First-principles data

r2SCAN+rVV10 run on amorphous C95Si5 at 3.284 g/cm³ (remark: a learned potential made the glass) finished: Young's modulus = 745 GPa, mean coordination number (MCN) = 3.93, average bond length d_avg = 1.583 angstrom, energy of formation from the elements = 0.596 eV atom⁻¹, pressure = 8.1 GPa
hybrid DFT (HSE06) run on Ag3SbS4 (I-42m) finished: Young's modulus = 37.2 GPa, rigidity modulus = 14 GPa, elastic bulk modulus = 48 GPa
r2SCAN+rVV10 run on amorphous Si0.45N0.55 (2.624 g/cc) (remark: a learned potential made the glass) finished: Young's modulus = 209 GPa, mean coordination number (MCN) = 3.42, average bond length d_avg = 1.793 angstrom, energy of formation from the elements = -0.965 eV atom⁻¹, pressure = -9.8 GPa
r2SCAN+rVV10 run on amorphous C0.53Si0.25H0.16N0.06 (2.309 g/cc) (remark: a learned potential made the glass) finished: Young's modulus = 180.801 GPa, mean coordination number (MCN) = 3.485, average bond length d_avg = 1.743 angstrom, energy of formation from the elements = 0.206 eV atom⁻¹, pressure = -1.745 GPa